First-principles data

PET-MAD-S 1.6 (machine-learned potential) gives titanium nitride fluoride (F-43m) a unit cell volume of 117.3 Å³, a number of atoms in the cell of 12 and a volume per atom of 9.777 Å³. SevenNet-0 (machine-learned potential) predicts that beta-GaAlO3 (C2/m) has a conventional cell volume of 203.6 Å³, a number of formula units Z of 4 and a volume per atom of 10.18 Å³. PET-OMAD-S (machine-learned potential) gives W7Ti (Pm-3) a cell volume of 127.1 Å³ and a number of formula units Z of 1. DFT (r2SCAN) predicts that AgLaTe2 (P-3m1) has a volume of the unit cell of 126.3 Å³ and a number of atoms in the cell of 4. r2SCAN+rVV10 gives CuAlS2 (P-4m2) a cell volume of 72.44 Å³ and a number of formula units Z of 1. hybrid DFT (HSE06) predicts that CaC2N2S2 (C2/c) has a unit cell volume (28 atoms) of 497.0 Å³. DFT (PBEsol) gives InAl2Se2S2 (Cm) a volume of the conventional unit cell of 281.5 Å³ and a number of atoms in the cell of 14. DFT (r2SCAN) gives Nb3CN2 (P-62m) a volume of the unit cell of 66.30 Å³, a number of formula units Z of 1 and a volume per atom of 11.05 Å³. DFT (PBEsol) gives Sc2O3 (Pbcn) a unit cell volume of 222.7 Å³, a number of formula units Z of 4 and a volume per atom of 11.13 Å³. DFT (PBE) predicts that Cd2SnS3 (P21/m) has a cell volume V (12 atoms) of 265.8 Å³. DFT-LDA predicts that InAl4P4Sb (R3m) has a volume of the conventional unit cell (hexagonal axes) of 674.0 Å³ and a number of formula units Z of 3. DFT (PBEsol) gives Y2MgGeO6 (P4/mmm) a volume of the conventional unit cell of 107.1 Å³ and a number of atoms in the cell of 10. DFT (r2SCAN) predicts that IrPTe (Pmn21) has a unit-cell volume (Z = 2) of 115.7 Å³ and a volume per atom of 19.28 Å³. PET-MAD-S 1.6 (machine-learned potential) gives Bi2CdK4 (R-3m) a unit-cell volume (hexagonal axes) of 980.8 Å³, a number of formula units Z of 3 and a volume per atom of 46.71 Å³. r2SCAN+U gives U4Rb3O12 (R-3m) a cell volume (hexagonal axes) of 950.8 Å³ and a number of formula units Z of 3. DFT (r2SCAN) predicts that xenotime-type ErAsO4 has a cell volume V of 306.0 Å³ and a number of atoms in the cell of 24. DFT-LDA gives elemental sulfur (Cmmm) a cell volume (2 atoms) of 32.17 Å³. MACE-MPA-0 (machine-learned potential) predicts that TaWRu2 (Pmmm) has a conventional cell volume (Z = 1) of 62.29 Å³. r2SCAN+U gives V4OF11 (P1) a cell volume V of 201.0 Å³ and a number of formula units Z of 1. DFT (r2SCAN) predicts that LaBaO (P4/nmm) has a unit cell volume of 234.2 Å³, a number of formula units Z of 2 and a volume per atom of 39.04 Å³. DFT (r2SCAN) gives In6Ag4Sr (P-6m2) a unit cell volume (Z = 1) of 258.1 Å³. vdW-DF-cx gives Cr3B4 (Immm) a volume of the conventional unit cell (14 atoms) of 110.2 Å³. DFT (r2SCAN) predicts that Ti4Pd2Si3Ge (Amm2) has a unit cell volume of 299.2 Å³ and a number of formula units Z of 2. PBE+D3(BJ) predicts that Hg3AuO2 (Pmma) has a volume of the conventional unit cell (Z = 2) of 227.7 Å³ and a volume per atom of 18.97 Å³.